Calculated properties

With r2SCAN+rVV10, we obtain for Ba$_{3}$MnS$_{5}$ [I4/mcm, #140] a Mn-site V$_{zz}$ of 1.17 ×10²¹ V/m², a Mn quadrupolar asymmetry parameter η$_{Q}$ of 0.00, a magnitude of e²qQ/h at the Mn site of 9.35 MHz and a highest nuclear quadrupole resonance frequency of manganese of 2.80 MHz.

Calculations on BaF$_{6}$Zn [R$\bar{3}$m, #166] with r2SCAN shifted to the HSE06 gap yield a computed excess of the optical onset over the energy gap of 0.15 eV, a photon energy at which the direct absorption coefficient reaches 10 μm⁻¹ of 2.24 eV, a direct optical absorption coefficient α at λ = 589 nm of 2.5 per μm and an ideal solar cell efficiency η (thickness L = 0.5 μm, direct absorption) of 20.8 %.